First-principles data

According to r2SCAN meta-GGA, Pr4Zn3Si5 (P-6m2, hexagonal) has an average volume per atom of 21.3 Å^3/atom.